formula  space group  case  theory  result
Rb2YIO6  R-3m  -  DFT (r2SCAN)  volume 16.2 Å³ per atom
W3MoSe8  #187  600 K  r2SCAN+rVV10  median speed (heat carriers along the best direction) 2.2 km/s; median lifetime (heat carriers along the best direction) 22 ps
Hf3C2F  #164  same cell size and shape as Hf3C2N  DFT (r2SCAN)  lowest optical phonon at the zone centre (negative if imaginary) 101.8 cm⁻¹
AgPtGaO4(101) surface  #74  outermost layer Ga, subsurface Ag, from the bulk band edges  DFT (r2SCAN)  surface ionization energy 5.55 eV
Ca2CdAs2  #36  mobile electrons  HSE06 with spin–orbit coupling  highest power factor over relaxation time (with a coefficient of at least 100 microvolt per K, 300 K) 3.4 ×10¹⁰ W/(m K² s)
Co3Se2S2  #12  -  DFT (r2SCAN)  nearest neighbours (Co–S) 2.23 Å; nearest neighbours (Co–Se) 2.43 Å
C12H9ClMnN8  #2  -  r2SCAN+rVV10  formation energy 0.06 eV per atom
C12H16O5  #2  -  r2SCAN+rVV10  mean Bader basin volume (C) 9.4 Å³; mean Bader basin volume (H) 5.9 Å³; mean Bader basin volume (O) 13.7 Å³
Sr2PdTeO6  #12  -  DFT (r2SCAN)  elastic constant (C46) 7.7 GPa
YGaSi  I41md  -  DFT (r2SCAN)  electrons per atom (filled shells, Si 3p) 2.9; band centre from the Fermi level (filled shells, Si 3p) -4.03 eV
Y2Be2[B2O6(OH)](OH)3  #4  -  DFT (r2SCAN)  net magnetic moment 0.00 μB per atom
Y6SiTe3Se2  C2/m  -  r2SCAN+rVV10  states at Fermi level with spin-orbit coupling 0.39 per eV per atom
In2GaAlSb4  #6  -  DFT (PBEsol)  formation energy -0.08 eV per atom
Sr2CrO4  P21/m  -  r2SCAN+U  electron density of states mass 11 m_e; effective density of conduction states at 300 K 9.3e+20 per cm³; distance to the next conduction band of its spin 0.32 eV; hole mass 4.9 m_e; hole density of states mass 5.4 m_e; effective density of valence states at 300 K 3.2e+20 per cm³
Ca2SnPbAsP  #99  biaxially strained by +3% in the (001) plane, cell otherwise fixed  SCAN+rVV10  density of states within about 0.2 eV of the Fermi level 0.253 states/eV per atom
C20H20Br2CuN4O4  P-1  -  r2SCAN+rVV10  quadrupole coupling size (Br) 192 MHz; highest NQR line (Br) 97.5 MHz